Computed values

With r2SCAN meta-GGA, we obtain for In2AlAs3 (space group P3m1) a volume of the conventional unit cell (Z = 1) of 159.1 Å³. With DFT (PBEsol), we obtain for Co6BSiGe (space group P-6) a volume of the conventional unit cell (Z = 1) of 90.52 Å³. With rVV10, we obtain for VS2 (space group R-3m) (remark: not the ground state; doubtful) a volume of the conventional unit cell (hexagonal axes) of 170.4 Å³, a number of atoms in the cell of 9 and a volume per atom of 18.93 Å³. Calculations on NaScI2Cl6 (space group C2/m) with r²SCAN+rVV10 yield a volume of the conventional unit cell (20 atoms) of 591.8 Å³. With DFT (PBEsol), we obtain for IrPt (space group I4_1/amd) a volume of the conventional unit cell (Z = 4) of 116.1 Å³. Calculations on AlB2 (space group P6/mmm) with r2SCAN meta-GGA yield a volume of the conventional unit cell (3 atoms) of 25.30 Å³. Calculations on NbMoB2 (space group Amm2) with DFT (PBEsol) yield a volume of the conventional unit cell of 85.16 Å³, a number of atoms in the cell of 8 and a volume per atom of 10.64 Å³. Calculations on Sr2AuZn (space group R3m) with r2SCAN meta-GGA yield a volume of the conventional unit cell (hexagonal axes) of 417.9 Å³ and a number of atoms in the cell of 12. Calculations on Sc2SiS (space group R-3m) with SevenNet-l3i5 (machine-learned potential) yield a volume of the conventional unit cell (hexagonal axes) of 226.7 Å³, a number of atoms in the cell of 12 and a volume per atom of 18.89 Å³. Calculations on Cr2F5 (space group C2/m) with r²SCAN+U yield a volume of the conventional unit cell (28 atoms) of 401.2 Å³. Calculations on Ir2ZnAl (space group P4/mmm) with r2SCAN meta-GGA yield a volume of the conventional unit cell (4 atoms) of 53.76 Å³ and a volume per atom of 13.44 Å³. With revPBE+D3, we obtain for melilite-type Sr2CdGe2OS6 a volume of the conventional unit cell of 566.9 Å³ and a number of formula units Z of 2. With DFT (PBE), we obtain for B2 YZn (space group Pm-3m) a volume of the conventional unit cell of 45.83 Å³ and a number of atoms in the cell of 2. Calculations on zinc-blende AlAs (space group F-43m) with PET-MAD-S 1.6 (machine-learned potential) yield a volume of the conventional unit cell of 183.4 Å³, a number of atoms in the cell of 8 and a volume per atom of 22.93 Å³. Calculations on Hg2Cd3Se3Te2 (space group Cm) with MACE-MPA-0 (machine-learned potential) yield a volume of the conventional unit cell (20 atoms) of 659.5 Å³. With MS0, we obtain for In2Ga3P3Te3 (space group Pmm2) a volume of the conventional unit cell (Z = 1) of 294.8 Å³.